DFT results

tetragonal Ag<sub>6</sub>GeO<sub>4</sub>(SeO<sub>4</sub>) in I4<sub>1</sub>/amd was studied in DFT-r2SCAN, where its bulk modulus K equals 77 GPa. PbSe2 in I4/mcm was studied in r²SCAN+rVV10, where its bulk modulus K equals 54 GPa. Bi2O2(TeO3) in Aem2 was studied in r²SCAN+rVV10 and r²SCAN, where its peak electromechanical coupling k² of the shear thickness mode equals 10.1 %, its highest transverse thin-film piezoelectric coefficient e<sub>31</sub>,f equals 0.66 C/m² and its energy harvesting figure of merit in the optimum orientation equals 2.4 GPa. Within HSE06 + SOC, holes in HgCdTe2 in Cm is found to have a thermoelectric power at 900 K and a carrier density of 1e+18 cm⁻³ of -9 μV/K, a thermoelectric power at 900 K and a carrier density of 1e+19 cm⁻³ of 374 μV/K, a thermoelectric power at 900 K and a carrier density of 1e+20 cm⁻³ of 211 μV/K and a thermoelectric power at 900 K and a carrier density of 1e+21 cm⁻³ of 76 μV/K. Within DFT-r2SCAN, SrPdSn2 in Cmcm is found to have a color coordinate L* of 73, an a* of 1, a colour coordinate b* of -4 and a metric chroma C*<sub>ab</sub> of 4. orthorhombic GaCrSe<sub>3</sub> in Cmc2<sub>1</sub> was studied in r²SCAN+rVV10, where its shear modulus G equals 22.2 GPa, its tensile modulus equals 56.3 GPa, its Poisson's coefficient ν equals 0.27, its crystallographic density D<sub>x</sub> equals 5.33 g cm⁻³, its bulk modulus (K) equals 34.6 GPa and its elastic anisotropy (universal index) equals 4.0. monoclinic Eu<sub>3</sub>NbO<sub>6</sub> in P2<sub>1</sub>/c was studied in DFT-r2SCAN, where its shortest Nb–O distance equals 1.99 Å and its shortest Eu–O distance equals 2.35 Å. Within DFT-r2SCAN, tetragonal HfNbIr<sub>2</sub> in P4/mmm is found to have a Fermi-level DOS projected onto Hf 5d orbitals (per eV per Hf atom) of 0.82, a Fermi-level DOS projected onto Nb 4d orbitals (per eV per Nb atom) of 1.01 and a Fermi-level DOS projected onto Ir 5d orbitals (per eV per Ir atom) of 0.38. Ga3Sn(BO3)4 in R32 was studied in DFT-r2SCAN, where its computed electronic band gap equals 0.25 eV. A (110) slab of orthorhombic TlBaAg<sub>2</sub>Cu<sub>2</sub>Se<sub>4</sub> in Cmm2 was studied in DFT-r2SCAN, where its surface formation energy equals 0.41 J/m². A (110) slab of tetragonal ordered Ba<sub>0.25</sub>Sr<sub>0.75</sub>S in P4/mmm (9.1-Å-thick slab) was studied in HISS, where its computed electronic band gap equals 3.78 eV. La3ZnO in Cmcm was studied in r²SCAN+rVV10, where its magnitude of the O quadrupole coupling constant equals 0.163 MHz and its max. NQR freq. (O) equals 0.049 MHz. Within DFT-r2SCAN, post-perovskite CaIrO<sub>3</sub> is found to have a mean Ca on-site force constant of 122 N/m, a mean Ir on-site force constant of 572 N/m and a mean O on-site force constant of 208 N/m. Ni incorporated on the Ge sublattice (Ni<sub>Ge</sub>) in trigonal Ge<sub>3</sub>N<sub>4</sub> in P31c (6c lattice site at (0.08, 0.51, 0) in reduced coordinates) was studied in r²SCAN with HSE06 band edges (remark: further charges may be stable), where its unpaired electron count at charge +1 equals 1, its unpaired electron count at charge 0 equals 2, its unpaired electron count at charge -1 equals 3 and its unpaired electron count at charge -2 equals 2. Within DFT-r2SCAN, Ni3Cu3Ga2 in Pmmm (+1.5% biaxial strain in the (010) plane) is found to have a unit-cell edge length a of 3.669 Å, a lattice constant b of 3.613 Å, a c-axis length of 7.024 Å, a crystallographic density D<sub>x</sub> of 9.028 g cm⁻³, a mean nearest-neighbour distance of 2.506 Å and a shortest Cu–neighbor distance in the first coordination shell of 2.509 Å. tetragonal LaLuS<sub>2</sub> in P4/mmm was studied in DFT-HSE06, where its lowest optical-branch frequency at the BZ center (negative for an imaginary mode) equals 77.81 1/cm. Within DFT-HSE06, tetragonal BaCu<sub>2</sub>O<sub>2</sub> in I4<sub>1</sub>/amd is found to have a computed smallest direct gap of 2.61 eV, a computed band gap with SOC of 2.57 eV, a crystallographic density D<sub>x</sub> of 5.92 g cm⁻³ and a formation energy with respect to competing phases of -51 meV per atom. Within HSEsol, tetragonal Rb<sub>2</sub>CrCl<sub>2</sub>Br<sub>2</sub> in I4/mmm (opposite spins on successive (101) layers) is found to have a net magnetic moment μ of 0.00 μ_B/atom. Within DFT-r2SCAN, tetragonal Ca<sub>4</sub>SnP in P4/mmm is found to have a bulk modulus K of 40 GPa. Within DFT-r2SCAN, CaPdInGe in R3m is found to have a crystallographic density D<sub>x</sub> of 5.933 g cm⁻³, a mean nearest-neighbour distance of 2.721 Å, a unit-cell edge length a of 4.457 Å, a c-axis length of 16.30 Å and a ⟨d<sub>NN</sub>⟩ (In site, 3-fold coordination) of 2.653 Å. monoclinic Rb<sub>2</sub>CeUN<sub>4</sub> in P2/m was studied in DFT-r2SCAN, where its energy offset between the first and second valence bands equals 0.42 eV. orthorhombic HfIrAl in Cmcm was studied in DFT-r2SCAN, where its color coordinate L* equals 72, its a* equals 1, its colour coordinate b* equals 4 and its metric chroma C*<sub>ab</sub> equals 4. Within r²SCAN+rVV10, K2SeS5 in P1 is found to have an electron effective mass at 21° from [01−1] of 0.74 m_0, an electron effective mass at 17° from [110] of 2.0 m_0 and an electron effective mass at 24° from [10−1] of 3.0 m_0. B-type Sc2O3 in C2/m (-0.75% uniaxial strain along [001]) was studied in DFT-r2SCAN, where its strain energy equals 0.600 meV per atom and its axial stress under uniaxial loading (tensile positive) equals -2.333 GPa.